First-principles data

Al4As3Bi (space group Amm2) / vdW-DF-cx / cell volume V (Z = 2) 410.0 Å³
SrGa2(P2O7)2 (space group P-1) / r2SCAN / volume of the unit cell 248.0 Å³ / number of atoms in the cell 21
Mg7NiSi4O16 (space group P-1) / r2SCAN+U / volume of the unit cell 288.7 Å³ / number of atoms in the cell 28
Ta2ReB3 (space group Cmcm) / PBE / unit cell volume 261.1 Å³ / number of atoms in the cell 24
La2PdIrIn4 (space group Amm2) / HSE06 / volume of the unit cell 376.0 Å³ / number of atoms in the cell 16
Mg2Y2MnS6 (space group C2/m) / r2SCAN / unit cell volume 465.6 Å³ / number of atoms in the cell 22 / volume per atom 21.16 Å³
hcp Cd (space group P63/mmc) / PBEsol / volume of the conventional unit cell (2 atoms) 42.37 Å³
Sr3GaN3 (space group P6_3/m) / r2SCAN+rVV10 / cell volume (Z = 2) 265.0 Å³
BiAlO3 (space group P6_3/mmc) / PBE / unit cell volume 131.8 Å³ / number of formula units Z 2 / volume per atom 13.18 Å³
HfSnS4 (space group Pc) / SevenNet-l3i5 (machine-learned potential) / conventional cell volume 250.3 Å³ / number of atoms in the cell 12 / volume per atom 20.86 Å³
EuPdGe3 (space group I4mm) / PBEsol / cell volume (10 atoms) 195.5 Å³ / volume per atom 19.55 Å³
Cs2CdBr (space group Cmcm) / r2SCAN (remark: doubtful: two programs disagree under PBEsol) / volume of the unit cell 841.1 Å³ / number of formula units Z 4
alpha-Na2Si2O5 / r2SCAN / unit cell volume 482.4 Å³ / number of formula units Z 4
B2S3 (space group C2) / r2SCAN / cell volume 1640 Å³ / number of atoms in the cell 40
Y3Sb (space group P63/mmc) / PBE / cell volume V (Z = 2) 224.4 Å³ / volume per atom 28.05 Å³
FeMoCo16 (space group C2/m) / PET-OMat-S (machine-learned potential) / conventional cell volume (Z = 2) 399.6 Å³
TiW (space group Cmmm) / PBEsol / unit cell volume (Z = 2) 62.57 Å³ / volume per atom 15.64 Å³
Au2Cu13 (space group P-1) / PBEsol / cell volume (15 atoms) 182.5 Å³ / volume per atom 12.17 Å³
VSb3C8N8H20F24 (space group P1) / r2SCAN+rVV10 / conventional cell volume 668.2 Å³ / number of formula units Z 1
Mg2Rh3Pt (space group P4/mmm) / r2SCAN / volume of the conventional unit cell (6 atoms) 88.44 Å³
Zn3O (space group P3) / r2SCAN / unit-cell volume 946.8 Å³ / number of atoms in the cell 72
Hf2Co3Ni4 (space group C2/m) / r2SCAN / volume of the unit cell (18 atoms) 226.3 Å³
MgP8N14 (space group Cmcm) / HSE06 / cell volume (Z = 4) 985.3 Å³
Cr3MnSi2B4 (space group Pmm2) / PBE / unit cell volume 88.70 Å³ / number of formula units Z 1 / volume per atom 8.870 Å³
Sr2RuH6 (space group Fm-3m) / LDA / unit-cell volume (Z = 4) 415.3 Å³
In2Al2SbAs3 (space group P3m1) / vdW-DF-C09 / cell volume 221.3 Å³ / number of formula units Z 1
Y4O (space group Pm-3m) / r2SCAN / unit-cell volume (5 atoms) 122.3 Å³
pyrochlore Tb2Zr2O7 / r2SCAN / unit cell volume 1161 Å³ / number of atoms in the cell 88
CdHgS2 (space group R3m) / PBEsol / cell volume V (hexagonal axes) 600.6 Å³ / number of formula units Z 6
Pb3Ta2O8 (space group C2) / PBEsol / volume of the conventional unit cell 388.6 Å³ / number of formula units Z 2
HfZrN2 (space group C2/m) / PET-OMAD-S (machine-learned potential) / cell volume 185.1 Å³ / number of formula units Z 4
Hf2VMoN2 (space group Amm2) / HSE06 / cell volume (12 atoms) 158.3 Å³ / volume per atom 13.19 Å³